DFT results

crystal	space group	theory	remark	result
PdSnS4	No. 10	r2SCAN+rVV10	-	distance to the convex hull 43 meV per atom; atomisation energy per atom 3.76 eV per atom; density 4.75 g/cm³; ΔHf (incl. SOC) -0.387 eV per atom
CaMg3SiN4	No. 88	DFT-r2SCAN	-	distance to the convex hull 0.0 meV per atom; atomisation energy per atom 4.65 eV per atom; density 3.02 g/cm³
MnNb2S6	No. 12	r2SCAN+rVV10	-	distance to the convex hull 77 meV per atom; atomisation energy per atom 4.97 eV per atom; density 4.11 g/cm³
KInSiS4	No. 63	r2SCAN+rVV10	-	distance to the convex hull 64 meV per atom; atomisation energy per atom 3.92 eV per atom; density 2.76 g/cm³
HgSiPH	No. 156	r2SCAN+rVV10	-	distance to the convex hull 61 meV per atom; atomisation energy per atom 2.89 eV per atom; density 5.22 g/cm³; ΔHf (incl. SOC) -0.015 eV per atom
SrGeTeO6	No. 149	DFT-r2SCAN	-	distance to the convex hull 0.0 meV per atom; atomisation energy per atom 4.75 eV per atom; density 5.24 g/cm³; ΔHf (incl. SOC) -1.964 eV per atom
TmTaO4	No. 13	DFT-r2SCAN	4f levels left out	distance to the convex hull 0.0 meV per atom; density 9.67 g/cm³; ΔHf (incl. SOC) -3.588 eV per atom
SrFeOS	No. 11	DFT-r2SCAN	-	distance to the convex hull 220 meV per atom; atomisation energy per atom 4.79 eV per atom; density 4.44 g/cm³